DFT results

orthorhombic InGa2NiLu3Ge2 (space group Amm2); DFT (PBEsol); conventional cell volume (18 atoms) 335.4 Å³
cubic ZnAuCuPd (space group F-43m); DFT (r2SCAN); conventional cell volume (Z = 4) 227.7 Å³
CrCo2 (space group P63/mmc); DFT (r2SCAN); conventional cell volume 64.92 Å³; number of atoms in the cell 6; volume per atom 10.82 Å³
tetragonal SnGa2Tc (space group P4_2/mnm); r2SCAN+rVV10; conventional cell volume 310.9 Å³; number of formula units Z 4